Simulation summary

BiCuIrO6 [No. 7] by r²SCAN+U → Cu spin moment magnitude (with SOC) 0.73 Bohr magnetons, Ir spin moment magnitude (with SOC) 0.67 Bohr magnetons
Ti4TaMo [No. 12] by r2SCAN meta-GGA → Ti spin moment magnitude (with SOC) 0.20 Bohr magnetons
AcMnGeO5 [No. 15] by r²SCAN+U → Mn spin moment magnitude (with SOC) 3.23 Bohr magnetons
MnNiSb4 [No. 10] by r2SCAN meta-GGA → Mn spin moment magnitude (with SOC) 3.46 Bohr magnetons
Cs3UF7 [Cm] by r²SCAN+U → U spin moment magnitude (with SOC) 1.57 Bohr magnetons, total spin moment M_spin with spin–orbit coupling (SOC) 1.90 μB per formula unit
ScCoIrIn [No. 216] by r2SCAN meta-GGA → Co spin moment magnitude (with SOC) 1.44 Bohr magnetons
UTeCl9 [No. 2] by r²SCAN+rVV10 → U spin moment magnitude (with SOC) 0.98 Bohr magnetons
Fr2NbBr4Cl2 [No. 139] by r²SCAN+rVV10 → Nb spin moment magnitude (with SOC) 0.62 Bohr magnetons
K2TlNpS4 [No. 10] by r²SCAN+rVV10 → Np spin moment magnitude (with SOC) 2.45 Bohr magnetons, S spin moment magnitude (with SOC) 0.11 Bohr magnetons
Rb3Y2PuSe6 [C2/m] by r²SCAN+rVV10 → Pu spin moment magnitude (with SOC) 4.65 Bohr magnetons, total spin moment M_spin with spin–orbit coupling (SOC) 4.86 μB per formula unit
Ni3Ir [Pmm2] by r2SCAN meta-GGA → Ir spin moment magnitude (with SOC) 0.60 Bohr magnetons, total spin moment M_spin with spin–orbit coupling (SOC) 2.73 μB per formula unit
Ta6FeSn2 [No. 189] by r2SCAN meta-GGA → Fe spin moment magnitude (with SOC) 0.69 Bohr magnetons
Ba3Np2O7 [I4/mmm] by r2SCAN meta-GGA → Np spin moment magnitude (with SOC) 2.43 Bohr magnetons
Tl3La2CeTe6 [No. 12] by r²SCAN+rVV10 → Ce spin moment magnitude (with SOC) 1.04 Bohr magnetons, total spin moment M_spin with spin–orbit coupling (SOC) 0.99 μB per formula unit
KLiNpTe3 [No. 11] by r²SCAN+rVV10 → Np spin moment magnitude (with SOC) 3.08 Bohr magnetons
Rb2MnNp2S6 [No. 12] by r²SCAN+rVV10 → Mn spin moment magnitude (with SOC) 4.39 Bohr magnetons, Np spin moment magnitude (with SOC) 2.75 Bohr magnetons
Cs2RbPuF6 [No. 225] by r2SCAN meta-GGA → Pu spin moment magnitude (with SOC) 4.19 Bohr magnetons, total spin moment M_spin with spin–orbit coupling (SOC) 4.86 μB per formula unit
Yb2GaAsO6 [No. 12] by r2SCAN meta-GGA → Yb spin moment magnitude (with SOC) 0.22 Bohr magnetons
AgPb2NpO8 [No. 12] by r2SCAN meta-GGA → Ag spin moment magnitude (with SOC) 0.19 Bohr magnetons, Np spin moment magnitude (with SOC) 0.85 Bohr magnetons
ThCo2Si2 [I4/mmm] by r2SCAN meta-GGA → Co spin moment magnitude (with SOC) 0.79 Bohr magnetons, total spin moment M_spin with spin–orbit coupling (SOC) 1.38 μB per formula unit
Sr2YIrO6 [Fm-3m] by r2SCAN meta-GGA → Ir spin moment magnitude (with SOC) 0.72 Bohr magnetons, total spin moment M_spin with spin–orbit coupling (SOC) 1.69 μB per formula unit
RbMnSn2Cl8 [No. 2] by r²SCAN+U+rVV10 → Mn spin moment magnitude (with SOC) 3.77 Bohr magnetons, total spin moment M_spin with spin–orbit coupling (SOC) 4.00 μB per formula unit
KNpF6 [P-31c] by r²SCAN+U → Np spin moment magnitude (with SOC) 1.68 Bohr magnetons, total spin moment M_spin with spin–orbit coupling (SOC) 1.90 μB per formula unit
FeCuSb2 [No. 164] by r2SCAN meta-GGA → Fe spin moment magnitude (with SOC) 2.58 Bohr magnetons